Simulation summary

- alpha-Zn3P2 (P42/nmc), +2.4% uniaxial strain along [001]: r2SCAN meta-GGA mean electron mass 0.31 electron masses
- monoclinic Rb₄HCl₂F (P2/m, No. 10): r2SCAN+rVV10 mean electron mass 1.10 electron masses
- monoclinic Li₃CrNp₂Se₆ (C2/m, No. 12): r2SCAN meta-GGA mean electron mass 1.20 electron masses
- monoclinic C₆H₆N₁₀O₁₀ (P2₁/c, No. 14): r2SCAN+rVV10 mean electron mass 7.50 electron masses